Q: What does r2SCAN give for PbSb2O6-type calcium metaantimonate(0001) (P-31m) (outermost layer a half layer of Ca, subsurface 3 O)?
A: The computed surface bandgap Eg is 3.46 eV.

Q: What does r2SCAN+U give for ZnCeB5O10 (P2_1/c)?
A: The computed E_gap is 1.9 eV.

Task: estimate the r2SCAN+rVV10 with HSE06 band edges result for F at the Se position in ZnMgSe2 (Pmc2_1) (site 2b at 0.5 0.34 0.87, in the growth that favours it most).
Answer: defect formation energy ΔHD,q (q = +1, EF = EV) -0.30 eV and defect formation energy ΔHD,q (q = -1, EF = EV) 4.24 eV

Task: estimate the r2SCAN+rVV10 result for Rb2PbCeSe4 (P2/m).
Answer: energy above hull (E_hull) 6 meV per atom, atomisation energy per atom 3.96 eV atom⁻¹, crystal density 5.36 g/cm³ and formation energy E_f calculated with spin–orbit coupling (SOC) -1.443 eV atom⁻¹

Q: What does r2SCAN give for Y3Pt4In7 (C2/m)?
A: The g(EF) is 0.37 per eV per atom.

Task: estimate the r2SCAN+SOC result for SbTe (P-3m1) (remark: The undoped crystal's own electrons and holes change the coefficient by 10 μV/K or more up to 10¹⁹ per cm³ at 300 K, up to 10²⁰ at 600 K and up to 10²⁰ at 900 K, and the second set's often at heavier doping and lower temperature too. Those values hang on the overlap, and on giving electrons and holes the same relaxation time. r2SCAN can close a real gap. HSE06 gives these bands no gap).
Answer: σ/τ at zero doping and T = 300 K 6.1 ×10¹⁸ per Ω m s, σ/τ at zero doping and T = 600 K 7.4 ×10¹⁸ per Ω m s and σ/τ at zero doping and T = 900 K 10 ×10¹⁸ per Ω m s

Task: estimate the r2SCAN result for Fe3Al2Ge (P63/mmc).
Answer: total magnetic moment per atom 0.0 μ_B/atom

Task: estimate the r2SCAN result for Sn2AuIr (P-3m1).
Answer: electrical resistivity along the a axis at 300 K 10 μΩ·cm and ρc(300 K) 32 μΩ·cm